Simulation summary

DFT-r2SCAN run on MgTiPt2Bi2 (I-42d) finished: interband ε_2 at 3 eV = 16, interband ε_2 at 5 eV = 10
r2SCAN shifted to the HSE06 gap + spin-orbit coupling run on Pb2SnAs2S6 (P-3) finished: refractive index perpendicular to the c axis at 589 nm = 3.18, refractive index n_c at 589 nm = 3.36